Computed values

When rhombohedral NaTi2(AsO4)3 (No. 167) is calculated with r2SCAN meta-GGA, the volume of the unit cell (hexagonal axes, Z = 6) is 1516 Å³ and the volume per atom is 14.04 Å³.
We ran DFT (PBE) on tetragonal PtPb2 (No. 140) and found that its volume of the unit cell (Z = 4) is 294.8 Å³ and its volume per atom is 24.57 Å³.
We ran MACE-MPA-0 (machine-learned potential) on Ti3W3C4 (P3m1) and found that its volume of the unit cell is 121.4 Å³ and its number of formula units Z is 1.
We ran DFT (PBE) on rocksalt hafnium(III) nitride (No. 225) (remark: doubtful) and found that its volume of the unit cell (Z = 4) is 94.13 Å³.